Simulation summary

DFT (r2SCAN) gives Bi₂O(SeO₄)₂ (P-1) a K0 of 37 GPa. DFT (r2SCAN) predicts that Mg₂ZnS₂Se (Cmc2₁) has a hole eff. mass (directional harmonic avg.) of 0.664 m_0.